| Crystal | Space group | Theory | States at Fermi level with spin-orbit coupling [per eV per atom] |
|---|---|---|---|
| Co5PdPt2 | #139 | DFT-r2SCAN | 0.94 |
| BaPt2Al9 | #141 | DFT-r2SCAN | 0.33 |